Computed values

r2SCAN run on Pd₃Au₃Ag₃In₅Sn (space group R3) (remark: doubtful: the cell and its end members may not have kept one structure) finished: ΔE_mix vs. P3m1 PdAuAgSn₂ and P3m1 PdAuAgIn₂ = -9.846 meV atom⁻¹